Q: What does r2SCAN+rVV10 give for MgInAsTe (P3m1)?
A: The bulk modulus B0 is 48 GPa.

Q: What does r2SCAN give for cubic La12Ni6Ag (Im-3)?
A: The 11 component of the elastic stiffness tensor in Voigt notation is 57.4 GPa, the 12 component of the elastic stiffness tensor in Voigt notation is 27.8 GPa and the 44 component of the elastic stiffness tensor in Voigt notation is 10.1 GPa.

Q: What does SevenNet-l3i5 (machine-learned potential) give for Ru2HfGe2 (I4/mmm)?
A: The C11 is 197.7 GPa, the C12 is 143.0 GPa, the C13 is 136.1 GPa, the C33 is 268.2 GPa and the C44 is -17.03 GPa.

Task: estimate the HSE06 result for the (10-11) facet of 9R-barium manganese trioxide (a half layer of BaO termination above Ba, from the bulk band edges).
Answer: surface electron affinity χ 1.63 eV